Simulation summary

Q: What does HSE12s give for Fe substituting for Ir (site 1 of 3) in Ir5Al (space group Cmmm) (1 in 30)?
A: The density of states N(E) averaged over approximately E_F ± 0.4 eV is 0.606 states/eV per atom, the spin polarization near the Fermi level is 2.02 %, the M_tot per cell is 3.954 μB and the largest local magnetic moment (spin contribution) is 3.837 μB.

Q: What does optB86b-vdW give for LaW8C9 (space group No. 160) (far pair)?
A: The density of states N(E) averaged over approximately E_F ± 0.4 eV is 0.372 states/eV per atom.

Q: What does HSE06 give for TiAg2Au (space group No. 69)?
A: The density of states N(E) averaged over approximately E_F ± 0.4 eV is 0.392 states/eV per atom, the spin polarization near the Fermi level is 18.02 % and the largest local magnetic moment (spin contribution) is 1.429 μB.

Task: estimate the r²SCAN result for Ta7Nb7V7C12P2 (space group No. 1) (middle pair).
Answer: density of states N(E) averaged over approximately E_F ± 0.4 eV 0.501 states/eV per atom